DFT results

| compound | symmetry | case | theory | remark | S (300 K, doping 1e+18 cm⁻³) [μV/K] | S (300 K, doping 1e+19 cm⁻³) [μV/K] | S (300 K, doping 1e+20 cm⁻³) [μV/K] | S (300 K, doping 1e+21 cm⁻³) [μV/K] |
|---|---|---|---|---|---|---|---|---|
| YPtGe2 | Immm | electrons | r2SCAN+SOC | The undoped crystal's own electrons and holes change the coefficient by 10 μV/K or more up to 10²¹ per cm³ at 300 K, up to 10²¹ at 600 K and up to 10²¹ at 900 K, and the second set's often at heavier doping and lower temperature too. Those values, of which some even have their sign reversed, hang on the overlap, and on giving electrons and holes the same relaxation time. HSE06 gives these bands no gap | 3 | 3 | 3 | 1 |